Simulation summary

MnNiP6 (space group C2/m) by r²SCAN -> atomic volume 15 Å^3/atom